{"formula": "RhCa₂SbO₆", "sg": "P2₁/c", "case": "calculated at 300 K", "xc": "r2SCAN meta-GGA", "lattice thermal conductivity [W/(m K)]": 7.1, "isotopically pure lattice thermal conductivity [W/(m K)]": 7.1, "lattice thermal conductivity in 100 nm grains [W/(m K)]": 4.9, "lattice thermal diffusivity [mm²/s]": 2.6, "isochoric heat capacity [MJ/(m³ K)]": 2.74, "heat capacity weighted anharmonic linewidth percent of frequency": 1.8}
{"formula": "ZnGaAlTe3Se", "sg": "P1", "case": "electrons", "xc": "r²SCAN + SOC", "highest power factor over relaxation time (with a coefficient of at least 100 microvolt per K, 300 K) [×10¹⁰ W/(m K² s)]": 2.8, "highest power factor over relaxation time (with a coefficient of at least 100 microvolt per K, 600 K) [×10¹⁰ W/(m K² s)]": 15}
{"formula": "LaScO3", "sg": "Imma", "xc": "r2SCAN meta-GGA", "electronic permittivity": 4.67, "lowest optical vibration at Γ [cm⁻¹]": 79, "highest vibration at Γ, with the longitudinal shift [cm⁻¹]": 694, "mean frequency of the polar vibrations [cm⁻¹]": 107}
{"formula": "Ti6VRh5", "sg": "Immm", "xc": "r2SCAN meta-GGA", "states at the Fermi level per eV per atom of its element (Ti 3d)": 0.68, "states at the Fermi level per eV per atom of its element (V 3d)": 0.49, "states at the Fermi level per eV per atom of its element (Rh 4d)": 0.47}
{"formula": "V2O3", "sg": "P21/c", "xc": "r²SCAN+U", "energy above hull [meV/atom]": 99, "density [g/cm³]": 4.46, "measured": "V2O3 (corundum, R-3c): density 5.0216 g/cm³ (298 K, X-ray diffraction)"}
{"formula": "HgCa₂LiF₈", "sg": "P1̄", "xc": "r²SCAN shifted to the HSE06 gap", "calculated onset above band gap [eV]": 0.10, "direct absorption at 589 nm [per μm]": 10, "efficiency of an ideal solar cell 0.5 μm thick by direct absorption [%]": 22.9}
{"formula": "Bi₂BaO₅", "sg": "Cmcm", "xc": "r2SCAN meta-GGA", "volume [Å³/atom]": 18}
{"formula": "Ca3VN3", "sg": "Cmcm", "case": "electrons", "xc": "r²SCAN + SOC", "remark": "The undoped crystal's own electrons and holes change the coefficient by 10 μV/K or more up to 10¹⁹ per cm³ at 900 K, and the second set's often at heavier doping and lower temperature too. Those values hang on the gap, and on giving electrons and holes the same relaxation time. r2SCAN usually makes a gap too narrow. HSE06 gives these bands a gap of 1.89 eV", "Seebeck coefficient at 600 K (doping 1e+18 per cm³) [μV/K]": -674, "Seebeck coefficient at 600 K (doping 1e+19 per cm³) [μV/K]": -477, "Seebeck coefficient at 600 K (doping 1e+20 per cm³) [μV/K]": -286, "Seebeck coefficient at 600 K (doping 1e+21 per cm³) [μV/K]": -140}
{"formula": "BaSr2AlO", "sg": "P4/mmm", "xc": "HSE06 hybrid DFT", "formation energy [eV/atom]": -1.1}
{"formula": "Pt₄PbSr₄O₁₁", "sg": "P1̄", "xc": "r2SCAN meta-GGA", "electron effective mass [m_e]": 0.74}
{"formula": "VMoMnFeAl", "sg": "R3m", "xc": "r2SCAN meta-GGA", "field gradient Vzz (Fe) [×10²¹ V/m²]": 0.35, "field gradient's asymmetry (Fe)": 0.00, "field gradient Vzz (Al) [×10²¹ V/m²]": -0.59, "field gradient's asymmetry (Al)": 0.00, "quadrupole coupling size (Al) [MHz]": 2.09, "highest NQR line (Al) [MHz]": 0.628}
{"formula": "AuCoHf₄", "sg": "P4/mmm", "xc": "r2SCAN meta-GGA", "resistivity times mean free path along worst axis [×10⁻¹⁶ Ω m²]": 78.3}